Calculated properties

Mg2TaAlB8 in P6/mmm by DFT (r2SCAN) -> electrons per atom (filled shells, Ta 5d) 3.8, band centre from the Fermi level (filled shells, Ta 5d) -4.49 eV, electrons per atom (filled shells, Al 3p) 1.4, band centre from the Fermi level (filled shells, Al 3p) -8.33 eV, electrons per atom (filled shells, B 2p) 2.8, band centre from the Fermi level (filled shells, B 2p) -5.05 eV
Rb2NbBr5Cl in I4mm by r2SCAN+rVV10 -> electrons per atom (filled shells, Rb 4p) 6.0, band centre from the valence band top (filled shells, Rb 4p) -10.84 eV, electrons per atom (filled shells, Nb 4d) 3.6, electrons per atom (filled shells, Br 4p) 5.4, band centre from the valence band top (filled shells, Br 4p) -3.00 eV, electrons per atom (filled shells, Cl 3p) 5.4
Tl2InAlSe4 in C2 by r2SCAN+rVV10 -> electrons per atom (filled shells, Al 3p) 1.7, electrons per atom (filled shells, Se 4p) 4.6, band centre from the valence band top (filled shells, Se 4p) -2.21 eV
KHgCrCl6 in P-31c by r2SCAN+U+rVV10 -> electrons per atom (filled shells, Cl 3p) 5.5, band centre from the valence band top (filled shells, Cl 3p) -1.71 eV
Pd2Se3 in Cmcm by r2SCAN+rVV10 -> electrons per atom (filled shells, Pd 4d) 9.0, band centre from the valence band top (filled shells, Pd 4d) -3.02 eV, electrons per atom (filled shells, Se 4p) 4.2, band centre from the valence band top (filled shells, Se 4p) -3.79 eV
KFeSe2 in C2/c by r2SCAN+rVV10 -> electrons per atom (filled shells, K 3p) 6.0, band centre from the valence band top (filled shells, K 3p) -13.81 eV, electrons per atom (filled shells, Fe 3d) 6.3, band centre from the valence band top (filled shells, Fe 3d) -3.67 eV, electrons per atom (filled shells, Se 4p) 4.9, band centre from the valence band top (filled shells, Se 4p) -2.42 eV
Pt5SnP in P4/mmm by DFT (r2SCAN) -> electrons per atom (filled shells, P 3p) 3.5, band centre from the Fermi level (filled shells, P 3p) -6.80 eV
HfTi2NiRh2Al3 in Amm2 by DFT (r2SCAN) -> electrons per atom (filled shells, Hf 5d) 3.0, band centre from the Fermi level (filled shells, Hf 5d) -2.73 eV, electrons per atom (filled shells, Ti 3d) 2.8, band centre from the Fermi level (filled shells, Ti 3d) -2.00 eV, electrons per atom (filled shells, Ni 3d) 8.9, band centre from the Fermi level (filled shells, Ni 3d) -2.31 eV